{"formula": "BaBiO₂Cl(010)", "sg": "Cmcm", "case": "top layer Cl, then Ba, from the bulk band edges", "xc": "r²SCAN", "surface ionization potential (IP) [eV]": 6.1}
{"formula": "hexagonal GaS(0001) on a rhombohedral MoS₂(0001) substrate", "xc": "r2SCAN+rVV10", "W_sep [J m-2]": 0.253, "minimum atom–atom distance between film and substrate [Å]": 3.47, "interface dipole barrier [eV]": -0.0698}
{"formula": "Al2Si2O7", "sg": "C2/c", "xc": "r²SCAN", "aluminum phonon band centre [cm⁻¹]": 451, "silicon phonon band centre [cm⁻¹]": 599, "oxygen phonon band centre [cm⁻¹]": 547}
{"formula": "PrUO4", "sg": "R-3m", "xc": "r2SCAN+U", "separation of the two highest valence bands in the VBM spin channel [eV]": 1.52}
{"formula": "Ag₂CuPuCl₈", "sg": "P1̄", "xc": "r2SCAN+rVV10", "energy above the hull (EAH) [meV per atom]": 35, "cohesive energy [eV per atom]": 3.34, "crystal density [g/cc]": 4.67, "formation enthalpy with spin-orbit coupling [eV per atom]": -1.295}
{"formula": "Y₉Mg₅Rh₄", "sg": "P4/mmm", "xc": "r²SCAN", "shear modulus [GPa]": 27.1, "elastic modulus [GPa]": 70.5, "Poisson ratio": 0.30, "crystal density [g/cc]": 4.98, "K [GPa]": 58.9, "universal elastic anisotropy index": 0.70}
{"formula": "MnTi(PO₄)₂", "sg": "P2₁/m", "case": "temp. 600 K", "xc": "r2SCAN+U", "κ_lat (a axis) [W m⁻¹ K⁻¹]": 3.1, "κL,b [W m⁻¹ K⁻¹]": 2.9, "c-axis lattice thermal conductivity [W m⁻¹ K⁻¹]": 2.9}
{"formula": "Bi(IO₃)₃", "sg": "P2₁/c", "xc": "r2SCAN shifted to the HSE06 gap", "refractive index nb at 589 nm": 2.13, "index of refraction at 589 nm for light polarized 10° from the c-axis": 2.16, "589 nm refractive index along an indicatrix axis inclined at 35° to a": 2.25}
{"formula": "La₁₂Fe₆Sb", "sg": "Im3̄", "xc": "r²SCAN", "maximum spin moment within an atomic sphere [Bohr magnetons]": 2.32}
{"formula": "NaLi₂Zr₃Rh₃Sn₃", "sg": "Imm2", "case": "under an applied pressure of 12 GPa", "xc": "r²SCAN", "cell volume per atom [Å³/atom]": 16}
{"formula": "PtBi₂/SiGe(110) Schottky contact", "xc": "r2SCAN with HSE06 band edges", "remark": "this method failed its lab check", "electron injection barrier [eV]": 0.86, "hole injection barrier [eV]": 0.18}
{"formula": "RbLiNpO₃", "sg": "Cmcm", "xc": "r²SCAN", "calculated energy gap [eV]": 1.1}
{"formula": "Cs₂NaInF₆", "sg": "Fm3̄m", "xc": "r²SCAN", "electric field gradient Vzz at Cs [×10²¹ V/m²]": 0.00, "electric field gradient Vzz at Na [×10²¹ V/m²]": 0.00, "electric field gradient Vzz at In [×10²¹ V/m²]": 0.00, "electric field gradient Vzz at F [×10²¹ V/m²]": 7.82, "asymmetry parameter of the electric field gradient at F": 0.00}
{"formula": "RbAgF₃", "sg": "I4/mcm", "case": "electrons", "xc": "HSE06+SOC", "Seebeck coefficient (1e+18 cm⁻³ doping, 300 K) [uV/K]": -8, "Seebeck coefficient (1e+19 cm⁻³ doping, 300 K) [uV/K]": -8, "Seebeck coefficient (1e+20 cm⁻³ doping, 300 K) [uV/K]": -7, "Seebeck coefficient (1e+21 cm⁻³ doping, 300 K) [uV/K]": -2}
{"formula": "BaSrCa2Au", "sg": "P4/mmm", "xc": "r²SCAN", "⟨V_Bader⟩(Ba) [Å^3]": 39.3, "⟨V_Bader⟩(Sr) [Å^3]": 57.0, "⟨V_Bader⟩(Ca) [Å^3]": 31.0, "⟨V_Bader⟩(Au) [Å^3]": 64.6}
{"formula": "Sr₃Ag₁₁", "sg": "C2/m", "case": "point defect La_Sr (16-fold site), 1 in every 6 substituted", "xc": "GGA-PBEsol", "a-axis length [Å]": 14.43, "unit-cell parameter b [Å]": 9.717, "lattice parameter c [Å]": 4.593, "mean dopant-site bond length (CN = 16) [Å]": 3.366, "relative variation of the volume per atom [%]": -0.394}
{"formula": "Ba₂ScAlS₅", "sg": "Cmc2₁", "xc": "r2SCAN+rVV10", "ratio of bulk to shear moduli (K/G)": 1.90, "longitudinal sound velocity [km/s]": 4.74, "transverse speed of sound [km/s]": 2.64, "average acoustic velocity [km/s]": 2.93, "Debye temperature [K]": 300, "κ_min [W m⁻¹ K⁻¹]": 0.65}
{"formula": "Hg₃Mg₃S₅Te", "sg": "P3m1", "xc": "rev-vdW-DF2", "cell volume per atom [Å³/atom]": 26}
{"formula": "Ti3InN", "sg": "Pm-3m", "case": "neutral In vacancy, In-rich", "xc": "r²SCAN", "unrelaxed E_form [eV]": 3.18}
{"formula": "LaY₂NO₂", "sg": "P3̄m1", "case": "with the lattice vectors of LaSc₂NO₂", "xc": "r²SCAN", "resistivity ρ at 300 K [uOhm cm]": 12}
{"formula": "Ba₃Al₂P₄", "sg": "Pnma", "xc": "r2SCAN+rVV10", "barium phonon band centre [cm⁻¹]": 82, "aluminum phonon band centre [cm⁻¹]": 288, "phosphorus phonon band centre [cm⁻¹]": 235}
{"formula": "Am2Ta2O7", "sg": "Fd-3m", "xc": "r²SCAN", "O 2p PDOS per atom integrated over occupied states": 4.8, "DOS-weighted average of E − EF over occupied O 2p states [eV]": -6.52}
{"formula": "BaPd₃P₂", "sg": "C2/m", "xc": "r²SCAN", "width of the hyperbolic region [eV]": 0.00, "⟨ε2^inter⟩ (800–2500 nm)": 32}
{"formula": "Y3VO6", "sg": "R-3", "xc": "Meep, on r2SCAN+U with the gap of HSE06", "extinction ratio of the wire grid at 365 nm [dB]": 0.2, "365 nm transmittance as a wire-grid polarizer [%]": 95}
{"formula": "PBr₃ (phosphorus tribromide)", "sg": "Pnma", "xc": "r2SCAN+rVV10", "energy above the hull (EAH) [meV per atom]": 0.0, "cohesive energy [eV per atom]": 2.39, "crystal density [g/cc]": 3.56, "experiment": "density 3.47 g/cm³ (from unit cell)"}
{"formula": "YSc₃O₆", "sg": "Ia3̄", "case": "point defect Scᵢ", "xc": "DD-RSH-CAM", "emission FWHM at 300 K for hole capture in charge state +2 [eV]": 0.62}
{"formula": "Ag₂HgSnSe₄", "sg": "Pmn2₁", "case": "vanadium incorporated on the Sn sublattice, 1 in every 4 substituted", "xc": "TM", "remark": "doubtful: it includes the strain energy of another functional's geometry", "ΔE_sub [eV]": -0.1}
{"formula": "Na₂Fe(SO₄)F₃", "sg": "P2₁/m", "xc": "r2SCAN+U", "cell volume per atom [Å³/atom]": 12}
{"formula": "Sn₃Rh in contact with a-ZrO₂", "xc": "r²SCAN", "remark": "a learned potential made the glass; this method failed a lab check: effective work function on HfO₂", "eWF [eV]": 4.250}
{"formula": "33R-silicon carbide(011̄2)", "case": "top layer Si, then C (out of SiC) and Si", "xc": "r²SCAN", "vacuum work function [eV]": 4.8, "experiment": "SiC (phase not stated): work function 3.5 eV (thermionic emission)"}
{"formula": "Zn₂BeSi₃N₆", "sg": "Pna2₁", "xc": "HSE", "cell volume per atom [Å³/atom]": 10}
{"formula": "germanium-arsenic-selenium glass (11 at.% Ge, 23 at.% As and 66 at.% Se)", "xc": "r2SCAN+rVV10", "remark": "a learned potential made the glass", "average Z*(As) [e]": 1.78, "average Z*(Ge) [e]": 2.44, "average Z*(Se) [e]": -1.03}